{"formula": "Sc2VO4(AsO4)", "sg": "I-4m2", "case": "holes", "xc": "HSE06 with spin–orbit coupling", "Seebeck coefficient at 900 K (doping 1e+18 per cm³) [μV/K]": 839, "Seebeck coefficient at 900 K (doping 1e+19 per cm³) [μV/K]": 640, "Seebeck coefficient at 900 K (doping 1e+20 per cm³) [μV/K]": 443, "Seebeck coefficient at 900 K (doping 1e+21 per cm³) [μV/K]": 253}
{"formula": "AuNSr2", "sg": "Cmcm, No. 63", "case": "CB electrons", "xc": "HSE06 with spin–orbit coupling", "Seebeck coefficient at 900 K (doping 1e+18 per cm³) [μV/K]": -33, "Seebeck coefficient at 900 K (doping 1e+19 per cm³) [μV/K]": -37, "Seebeck coefficient at 900 K (doping 1e+20 per cm³) [μV/K]": -72, "Seebeck coefficient at 900 K (doping 1e+21 per cm³) [μV/K]": -45}
{"formula": "SSr2Te", "sg": "R-3m, No. 166", "case": "CB electrons", "xc": "HSE06 with spin–orbit coupling", "Seebeck coefficient at 900 K (doping 1e+18 per cm³) [μV/K]": -630, "Seebeck coefficient at 900 K (doping 1e+19 per cm³) [μV/K]": -432, "Seebeck coefficient at 900 K (doping 1e+20 per cm³) [μV/K]": -239, "Seebeck coefficient at 900 K (doping 1e+21 per cm³) [μV/K]": -85}
{"formula": "B2Ba2O6Sr", "sg": "C2/m, No. 12", "case": "CB electrons", "xc": "r2SCAN with spin–orbit coupling", "Seebeck coefficient at 900 K (doping 1e+18 per cm³) [μV/K]": -591, "Seebeck coefficient at 900 K (doping 1e+19 per cm³) [μV/K]": -394, "Seebeck coefficient at 900 K (doping 1e+20 per cm³) [μV/K]": -205, "Seebeck coefficient at 900 K (doping 1e+21 per cm³) [μV/K]": -67}
{"formula": "LaMg2N4Ta", "sg": "Pmn2_1, No. 31", "case": "hole carriers", "xc": "HSE06 with spin–orbit coupling", "Seebeck coefficient at 900 K (doping 1e+18 per cm³) [μV/K]": 780, "Seebeck coefficient at 900 K (doping 1e+19 per cm³) [μV/K]": 582, "Seebeck coefficient at 900 K (doping 1e+20 per cm³) [μV/K]": 384, "Seebeck coefficient at 900 K (doping 1e+21 per cm³) [μV/K]": 195}
{"formula": "Ca10O24P6Se", "sg": "P-3, No. 147", "case": "hole carriers", "xc": "HSE06 with spin–orbit coupling", "remark": "The holes are so heavy that they may hop rather than move in bands, which the calculation assumes", "Seebeck coefficient at 900 K (doping 1e+18 per cm³) [μV/K]": 732, "Seebeck coefficient at 900 K (doping 1e+19 per cm³) [μV/K]": 534, "Seebeck coefficient at 900 K (doping 1e+20 per cm³) [μV/K]": 334, "Seebeck coefficient at 900 K (doping 1e+21 per cm³) [μV/K]": 127}
{"formula": "LaPdP", "sg": "P63/mmc", "case": "electrons", "xc": "r2SCAN with spin–orbit coupling", "remark": "The undoped crystal's own electrons and holes change the coefficient by 10 μV/K or more up to 10²¹ per cm³ at 300 K, up to 10²¹ at 600 K and up to 10²¹ at 900 K, and the second set's often at heavier doping and lower temperature too. Those values hang on the overlap, and on giving electrons and holes the same relaxation time. r2SCAN can close a real gap. HSE06 gives these bands no gap", "Seebeck coefficient at 900 K (doping 1e+19 per cm³) [μV/K]": -7, "Seebeck coefficient at 900 K (doping 1e+21 per cm³) [μV/K]": -28}
{"formula": "K2NiF4-type F4K2Mg", "case": "hole carriers", "xc": "HSE06 with spin–orbit coupling", "remark": "The holes are so heavy that they may hop rather than move in bands, which the calculation assumes", "Seebeck coefficient at 900 K (doping 1e+18 per cm³) [μV/K]": 948, "Seebeck coefficient at 900 K (doping 1e+19 per cm³) [μV/K]": 750, "Seebeck coefficient at 900 K (doping 1e+20 per cm³) [μV/K]": 552, "Seebeck coefficient at 900 K (doping 1e+21 per cm³) [μV/K]": 356}